First-principles data

crystal; space group; system; method; remark; result
La2O2(O2); C2/m; at a temperature of 600 K; r2SCAN; -; "phonon frequency below which 50% of the heat is carried 72 cm-1; phonon frequency below which 90% of the heat is carried 158 cm-1"
RbTlCdO2; C2/m; -; r²SCAN+rVV10; -; "ΔE_hull 117 meV/atom; E_coh per atom 3.12 eV per atom; ρ 6.55 g cm⁻³; SOC-corrected formation energy -1.056 eV per atom"
FrCmTe2; P63/mmc; -; r²SCAN+rVV10; -; "electron effective mass for density of states calculations 0.84 m_0; effective density of states in the conduction band at 300 K 1.9e+19 cm⁻³; separation between the lowest conduction band and the next one of the same spin 0.00 eV; hole effective mass 0.78 m_0; mdh* 2.2 m_0; hole effective density of states (Nv) at 300 K 8e+19 cm⁻³"
film of Li(110) on B-ended MoB2(0001) (rhombohedral MoB2 type); -; -; r²SCAN+rVV10; -; "interface separation energy 3.60 J m-2; effective work of adhesion min(W_sep, 2γ_metal) 1.10 J m-2; wetting angle θ 0 deg; separation between the metal and substrate slabs 1.53 Å"
KCmMo2O8; I-4; -; HSE06; -; "calculated direct gap Eg^dir 4.81 eV; calculated energy gap including spin-orbit interaction 4.21 eV"
Rb2AgCl2F2; I4/mmm; -; r2SCAN; -; "on-site magnetic moment m_Ag 0.48 μB; on-site magnetic moment m_Cl 0.11 μB; on-site magnetic moment m_F 0.13 μB"
Ni6CoCu2In6; R-3; -; r2SCAN; -; "ρ 8.590 g cm⁻³; avg. NN distance rNN 2.505 Å; length of lattice vector a 7.166 Å; c-axis lattice parameter 16.00 Å; average distance from Cu to its 6 nearest neighbors 2.518 Å; average distance from Co to its 6 nearest neighbors 2.463 Å"
Mg2AuSn; P4/mmm; (110) surface, 13.8 Å film; HSE06; -; calculated E_gap 0.00 eV
Hf4GeSb7; Pm; -; r2SCAN; -; DOS(EF) (with SOC) 0.29 per eV per atom
Tl2NpF6; Cmcm; -; r²SCAN+U; -; magnetization 0.22 T
CsRbSiTe2S; C2/m; -; r²SCAN+rVV10; -; "occupied Te 5s band centre relative to the VBM -9.84 eV; Te 5p electron count per atom (filled states) 4.8; occupied Te 5p band centre relative to the VBM -1.03 eV; S 3p electron count per atom (filled states) 4.7; occupied S 3p band centre relative to the VBM -3.26 eV"
Nb3HC2O(0001) surface; P-3m1; -; r2SCAN; -; work function φ 6.61 eV
CuH; P63mc; -; r²SCAN+rVV10; -; "elastic constant C33 173 GPa; elastic constant C44 37.7 GPa; elastic constant C66 36.6 GPa"
ZnMnTa2O8; C2; -; r²SCAN+U; -; "size of the spin moment per manganese atom with spin-orbit interaction included 2.56 μB; total spin magnetic moment with spin-orbit coupling 3.00 μB per formula unit"
Y2CI2; P-3m1; -; vdW-DF-cx; -; "elastic constant C33 50.30 GPa; elastic constant C44 12.10 GPa; isotropic Poisson ratio (VRH) 0.241"
PaAs2; P4/nmm; -; r2SCAN; -; incompressibility 115 GPa
Ba3SmInS6; R-3c; -; HSE06; 4f levels left out; calculated E_gap 3.41 eV
KVHSe2O7; P21/m; -; r²SCAN+U; -; "mean Bader charge on potassium atoms 0.89 e; mean Bader charge on vanadium atoms 2.16 e; mean Bader charge on hydrogen atoms 0.65 e; mean Bader charge on selenium atoms 2.09 e; mean Bader charge on oxygen atoms -1.13 e"
MgLaCu2Ga2; P-3m1; -; PBEsol; -; "mean density of states in a window of roughly ±0.2 eV centred on EF 0.605 states/eV per atom; G_VRH 46.80 GPa; modulus of elasticity (Hill average) 118.4 GPa; elastic constant C11 163.3 GPa; elastic constant C12 61.91 GPa; elastic constant C13 45.10 GPa"
Y3Zn; Immm; -; r2SCAN; -; "Vzz(Zn) 1.00 ×10²¹ V/m²; quadrupole asymmetry parameter for zinc 0.61; Zn quadrupolar coupling magnitude 2.95 MHz; highest ν_NQR(Zn) 0.833 MHz"
AlN; F-43m; -; DD-RSH-CAM; -; calculated difference between the lowest direct and fundamental band gaps (E_dir − Eg) in DD-RSH-CAM 0.86 eV
Sr2AgGeSi2; Fmmm; -; r2SCAN; -; "ε2^inter(3 eV) 12; ε2^inter(5 eV) 7.2"
La2ScAgO; P4/mmm; -; r2SCAN; -; "La 5d electron count per atom (filled states) 2.3; EF-referenced center of mass of the occupied La 5d partial DOS -1.57 eV; La 4f electron count per atom (filled states) 0.1; EF-referenced center of mass of the occupied La 4f partial DOS -2.13 eV; Sc 3d electron count per atom (filled states) 1.6; EF-referenced center of mass of the occupied Sc 3d partial DOS -1.89 eV"
SbAlTe3(100) surface; P-1; 8.1 Å slab; N12-SX; doubtful: it includes the strain energy of another functional's geometry; surface formation energy 0.03 J m-2